Calculated properties

amorphous InZnGaSnOx (In:Zn:Ga:Sn = 33:29:25:13) | r2SCAN with HSE06's shift (remark: a learned potential made the glass) | index of refraction at 633 nm: 2.047
C₂₆H₁₂Se₈ (P1̄) | rVV10 | lowest Γ-point phonon frequency excluding acoustic modes (imaginary reported as negative): 24.87 cm^-1
KCdFCl₂ (P2₁/m) | PBEsol+D3 (remark: doubtful) | hole effective mass (harmonic mean over directions): 1.481 m_0
H₂SeBr₆ (C2/c) | HSE06 hybrid DFT | calculated electronic band gap: 3.00 eV
SrV₄O₉ (111) (P4/n), outermost layer O (out of VO₂), subsurface O (out of VO₂), VO (out of VO₂), O, VO (out of VO₂) and O, from the bulk band edges | r2SCAN+U | surface electron affinity (EA): 3.96 eV
NiAs-type MgSe, under biaxial strain of +1.5% in the (0001) plane, other dimensions fixed | r2SCAN+D3(BJ) | E(ε) − E(0): 4.727 meV/atom | mean in-plane stress (negative in compression): 2.481 GPa
DyAgTe2 (P-421m) | HSE06 hybrid DFT | Seebeck coefficient S of the undoped material at 900 K: 49 uV/K
Mg4PtPdGe2 (P-6m2) | GGA-PBEsol | lowest Γ-point phonon frequency excluding acoustic modes (imaginary reported as negative): 69.21 cm^-1